Formula; Space group; Theory; Result
AuGaSe₂; P4₂/m; r²SCAN+rVV10; me* 0.78 mₑ
AlMo₄S₈; F4̄3m; DFT-r2SCAN; "avg. Bader charge (Al) 2.33 e; avg. Bader charge (Mo) 1.28 e; avg. Bader charge (S) -0.93 e"
anti-Th3P4-type La₄Sb₃; -; r²SCAN+rVV10; net magnetic moment μ 0.00 μ_B/atom
Fe₂Ni₅Zn; I4/mmm; DFT-r2SCAN; "Fe local moment 2.96 Bohr magnetons; Zn local moment -0.04 Bohr magnetons"
LuYO₃; C2; DFT-r2SCAN; energy separation ΔE to the next valence band 0.00 eV
MgHgSn₂P₄; I4̄; DFT-PBEsol; bulk elastic modulus 63 GPa
R-3m GaGeTe(0001) on Pnma YAlO3(110); -; r²SCAN+rVV10; "interfacial work of separation 0.33 J/m²; shortest distance across the interface 3.20 Å; interface dipole potential step ΔV -0.12 eV"
SrIn₂SnO₆; R3; r²SCAN shifted to the HSE06 gap; "ordinary refractive index at 589 nm 2.02; refractive index nc at 589 nm 1.98"
AgGaSeTe; I2₁2₁2₁; DFT-PBEsol; mean atomic volume 27.0 Å^3/atom
Ba(SCN)Cl·H₂O; Pnma; r²SCAN+rVV10; "highest lattice vibrational frequency 3661 cm-1; highest LO phonon frequency at Γ 3656 cm-1; arithmetic mean of the phonon frequencies 665 cm-1; θD (from mean phonon frequency) 1276 K; widest phononic band gap 1443 cm-1; phonon zero-point energy EZP 123.7 meV atom⁻¹"
CsCuSe; Cmcm; DFT-r2SCAN; lowest zone-center optical phonon frequency (negative if imaginary) 22.42 cm-1
Sr₂ThLi₂S₅; C2/m; DFT-r2SCAN; mean atomic volume 23.3 Å^3/atom